Simulation summary

Crystal & Space group & Case & Method & Remark & Result \\
\hline
olivine-type Mg2GeS4 & - & Sb(Ge), under the most favorable growth conditions for the defect & r2SCAN with HSE06 band edges & - & formation energy at the VBM for charge state +1 -0.83 eV; formation energy at the VBM for charge state 0 1.22 eV; formation energy at the VBM for charge state -1 3.58 eV \\
coesite (SiO2) & C2/c, no. 15 & F(O), 8f site at (0.21, 0.46, 0.98), most favorable growth conditions for the defect & r2SCAN with HSE06 band edges & - & formation energy at the VBM for charge state +1 -2.76 eV; formation energy at the VBM for charge state 0 2.53 eV; formation energy at the VBM for charge state -1 7.99 eV \\
stannite-type Cu2CdSnTe4 & - & Ho(Cd), under the most favorable growth conditions for the defect & r2SCAN+rVV10 with HSE06 band edges & - & formation energy at the VBM for charge state +1 1.15 eV; formation energy at the VBM for charge state 0 1.84 eV; formation energy at the VBM for charge state -1 2.93 eV \\
O1-NiO2 & - & O(i), host decomposition products as atomic reservoirs & r2SCAN+rVV10 with HSE06 band edges & further charges may be stable & formation energy at the VBM for charge state 0 1.63 eV; formation energy at the VBM for charge state -1 4.29 eV \\
Cu2CdSnSe2S2 & C2, no. 5 & Vac(Sn), under the most favorable growth conditions for the defect & r2SCAN with HSE06 band edges & further charges may be stable & formation energy at the VBM for charge state +2 2.31 eV; formation energy at the VBM for charge state +1 2.60 eV; formation energy at the VBM for charge state 0 3.26 eV; formation energy at the VBM for charge state -1 4.04 eV; formation energy at the VBM for charge state -2 4.66 eV; formation energy at the VBM for charge state -3 6.30 eV \\
YCuOSe & P4/nmm & Y vacancy, in the growth that favours it most & r2SCAN with HSE06 band edges & further charges may be stable & formation energy at the VBM for charge state -3 5.20 eV \\
Y3ScO6 & R-3, no. 148 & Mg(Y), under the most favorable growth conditions for the defect & r2SCAN with HSE06 band edges & further charges may be stable & formation energy at the VBM for charge state +1 1.59 eV; formation energy at the VBM for charge state 0 2.32 eV; formation energy at the VBM for charge state -1 3.58 eV \\
MgNH & P6/m, no. 175 & Sc(Mg), 6j site at (0.07, 0.43, 0), in equilibrium with the host's decomposition products & r2SCAN with HSE06 band edges & further charges may be stable & formation energy at the VBM for charge state +1 -1.32 eV; formation energy at the VBM for charge state 0 2.07 eV \\
rock-salt LiH & - & Na(Li), under the most favorable growth conditions for the defect & r2SCAN with HSE06 band edges & - & formation energy at the VBM for charge state +2 -1.34 eV; formation energy at the VBM for charge state 0 0.58 eV \\
Tb3Cu3Sb4 & I-43d, no. 220 & Sb(i), under the most favorable growth conditions for the defect & r2SCAN with HSE06 band edges & further charges may be stable & formation energy at the VBM for charge state +3 3.24 eV; formation energy at the VBM for charge state +1 3.06 eV; formation energy at the VBM for charge state 0 3.63 eV \\
Ba2Mg(BO3)2 & R-3m & Be on B's site, in the growth that favours it most & r2SCAN with HSE06 band edges & further charges may be stable & formation energy at the VBM for charge state +1 2.15 eV; formation energy at the VBM for charge state 0 1.50 eV; formation energy at the VBM for charge state -1 2.83 eV \\
NdMoO4Br & P-1 & O vacancy, site 2i at 0.18 0.51 0.46, in the growth that favours it most & r2SCAN with HSE06 band edges & - & formation energy at the VBM for charge state 0 2.77 eV; formation energy at the VBM for charge state -1 5.62 eV \\
chalcopyrite AgGaS2 & - & Vac(S), under the most favorable growth conditions for the defect & r2SCAN with HSE06 band edges & - & formation energy at the VBM for charge state +2 0.29 eV; formation energy at the VBM for charge state 0 1.56 eV; formation energy at the VBM for charge state -1 3.35 eV; formation energy at the VBM for charge state -2 5.59 eV \\
TiFeRuSi & F-43m, no. 216 & Vac(Fe), under the most favorable growth conditions for the defect & r2SCAN with HSE06 band edges & further charges may be stable & formation energy at the VBM for charge state -2 1.71 eV \\
BaCu3InS4 & Ama2, no. 40 & Vac(In), under the most favorable growth conditions for the defect & r2SCAN with HSE06 band edges & - & formation energy at the VBM for charge state -3 4.03 eV \\
Y3O4Br & Cmcm, no. 63 & Br(i), under the most favorable growth conditions for the defect & r2SCAN with HSE06 band edges & - & formation energy at the VBM for charge state +1 0.59 eV; formation energy at the VBM for charge state 0 2.65 eV; formation energy at the VBM for charge state -1 5.05 eV \\
SrZn2As2 & P-3m1 & As vacancy, in the growth that favours it most & r2SCAN with HSE06 band edges & further charges may be stable & formation energy at the VBM for charge state -3 5.20 eV \\
ordered Mg0.75Hg0.25Se & Pmn21, no. 31 & Vac(Se), at (0, 0.18, 0.37) on Wyckoff site 2a, growth optimized to form this defect & r2SCAN+rVV10 with HSE06 band edges & further charges may be stable & formation energy at the VBM for charge state +2 -0.20 eV; formation energy at the VBM for charge state 0 2.25 eV \\
CaCuSF & P4/nmm, no. 129 & Mn(Cu), under the most favorable growth conditions for the defect & r2SCAN with HSE06 band edges & - & formation energy at the VBM for charge state 0 2.04 eV; formation energy at the VBM for charge state -1 4.78 eV; formation energy at the VBM for charge state -2 8.12 eV \\
PdSO4 & C2/c, no. 15 & C(O), 8f site at (0.17, 0.06, 0.79), most favorable growth conditions for the defect & r2SCAN with HSE06 band edges & further charges may be stable & formation energy at the VBM for charge state +2 2.81 eV; formation energy at the VBM for charge state +1 3.18 eV; formation energy at the VBM for charge state 0 4.11 eV \\
AgCuZnSnSe4 & I-4 & Se vacancy, in the growth that favours it most & r2SCAN+rVV10 with HSE06 band edges & further charges may be stable & formation energy at the VBM for charge state 0 1.56 eV \\
α-quartz-type GaAsO4 & P3121, no. 152 & Cr(Ga), under the most favorable growth conditions for the defect & r2SCAN with HSE06 band edges & - & formation energy at the VBM for charge state -3 17.17 eV \\
BaY2O4 & Pnma & F on O's site, site 4c at 0.38 0.25 0.52, in the growth that favours it most & r2SCAN with HSE06 band edges & - & formation energy at the VBM for charge state +1 -3.52 eV; formation energy at the VBM for charge state 0 1.29 eV \\
MgTiIrAl & F-43m, no. 216 & H(i), under the most favorable growth conditions for the defect & r2SCAN with HSE06 band edges & - & formation energy at the VBM for charge state +1 0.84 eV; formation energy at the VBM for charge state 0 2.33 eV \\